With r2SCAN + spin-orbit coupling, we obtain for Co$_{3}$Fe$_{2}$Ca$_{2}$C$_{4}$ (space group Fmmm) a spin magnetisation of 0.08 T. With r2SCAN + spin-orbit coupling, we obtain for KNaMoBr6 (space group P-31c) a spin magnetisation of 0.08 T. Calculations on V$_{2}$TiMnO$_{6}$ (space group P1) with r2SCAN + spin-orbit coupling yield a spin magnetisation of 0.11 T. With r2SCAN + spin-orbit coupling, we obtain for FeY$_{3}$B$_{7}$ (space group Cmcm) a spin magnetisation of 0.05 T. With r2SCAN + spin-orbit coupling, we obtain for MnCuGeS$_{4}$ (space group Imma) a spin magnetisation of 0.32 T. With r2SCAN + spin-orbit coupling, we obtain for Ga$_{2}$CoSe$_{4}$ (space group P$\bar{3}$m1) a spin magnetisation of 0.08 T. Calculations on MnVCl6 (space group P1) with r2SCAN + spin-orbit coupling yield a spin magnetisation of 0.38 T. Calculations on Zn$_{12}$Pd$_{3}$Mn (space group P4/mmm) with r2SCAN + spin-orbit coupling yield a spin magnetisation of 0.18 T.